{"compound": "ErFe2Ge2", "space_group": "I4/mmm, No. 139", "method": "DFT (r2SCAN)", "remark": "metallic, and in good metals electrons carry most of the heat", "bulk over shear modulus": 2.04, "longitudinal sound speed [km/s]": 4.73, "transverse sound speed [km/s]": 2.58, "mean sound speed [km/s]": 2.88, "Debye temperature [K]": 337, "minimum lattice thermal conductivity [W/(m K)]": 0.85}
{"compound": "AgGaSr2", "space_group": "P21/m, No. 11", "method": "DFT (r2SCAN)", "unscreened plasma energy of free electrons [eV]": 2.70, "least unscreened plasma energy over polarisations [eV]": 1.55, "lowest plasmon [eV]": 9.56, "plasmonic quality −ε1/ε2 at 633 nm": 0.52, "sunlight absorbed by an opaque piece [%]": 41, "daylight through a 10 nm film [%]": 46}
{"compound": "ZrO2(111) (baddeleyite structure)–Ag(111) interface", "method": "r²SCAN+rVV10 with HSE06 band edges", "electron barrier [eV]": 1.35}
{"compound": "Cl9Rb3Ti2", "space_group": "Cmc21, No. 36", "method": "r²SCAN+U+rVV10", "formation energy [eV/atom]": -2.12}
{"compound": "CsCN", "space_group": "Pmmn", "method": "r²SCAN+SOC", "electron effective mass [m_e]": 0.96}
{"compound": "Ba2DyCu4O8", "space_group": "Cmmm", "method": "DFT (r2SCAN)", "electrons per atom (filled shells, Ba 5p)": 5.9, "band centre from the Fermi level (filled shells, Ba 5p) [eV]": -11.38, "electrons per atom (filled shells, Dy 5d)": 1.2, "band centre from the Fermi level (filled shells, Dy 5d) [eV]": -3.81, "electrons per atom (filled shells, Cu 3d)": 9.2, "band centre from the Fermi level (filled shells, Cu 3d) [eV]": -2.86}
{"compound": "MgNpRb2S4", "space_group": "P2/m, No. 10", "method": "r²SCAN+rVV10", "distance to the next valence band of its spin [eV]": 0.04}
{"compound": "Ge4HgIr8Li3", "space_group": "I4/mmm, No. 139", "method": "PET-OMAD-S (machine-learned potential)", "bulk modulus [GPa]": 168}